DFT results

## rhombohedral ordered Mg0.75Cd0.25O [R-3m, no. 166]
rSCAN results
conventional cell volume (hexagonal axes, 24 atoms): 243.8 Å³
volume per atom: 10.16 Å³

## KCoSe2 [R-3m]
r²SCAN results
unit cell volume (hexagonal axes): 254.7 Å³
number of atoms in the cell: 12

## monoclinic CuNa2AsS4 [Pc, no. 7]
r2SCAN+rVV10 results
unit cell volume: 345.3 Å³
number of formula units Z: 2
volume per atom: 21.58 Å³

## NaMnF4 [C2/m]
r2SCAN+rVV10 results
cell volume: 151.7 Å³
number of atoms in the cell: 12

## Li [Im-3m]
GGA-PBE results
cell volume V: 40.68 Å³
number of atoms in the cell: 2

## LiBa4Sb3O12 [Im-3m]
GGA-PBE results
unit cell volume (Z = 2): 578.0 Å³

## rhombohedral Lu2O3 [R-3c, no. 167]
MACE-MPA-0 (machine-learned potential) results
unit cell volume (hexagonal axes, 30 atoms): 407.5 Å³
volume per atom: 13.58 Å³

## Ag2SnTe2Se [Cmc21]
r²SCAN results
cell volume (Z = 4): 759.1 Å³

## cubic K3P [Fm-3m, no. 225]
GGA-PBEsol results
unit cell volume: 485.4 Å³
number of atoms in the cell: 16

## Sn2F3Cl [Cmcm]
GGA-PBEsol results
remark: doubtful: two programs disagree under PBEsol
unit cell volume (Z = 4): 500.1 Å³

## ZrRhSn [P-62m]
r²SCAN results
unit cell volume: 171.2 Å³
number of atoms in the cell: 9

## CaYIr3Rh [R3m]
r2SCAN+SOC results
unit-cell volume (hexagonal axes, Z = 3): 319.5 Å³